We ran r2SCAN+U on Ba2V3O8(OH) in P2_1/m and found that its mean field temperature is 46 K, its Curie Weiss temperature is -46 K, its magnon bandwidth is 12 meV and its fastest magnon speed is 5.6 km/s.
We ran r2SCAN+U on Ca2MnSbO6 in P2_1/m and found that its mean spins with what they induce (Mn) is 4 μB.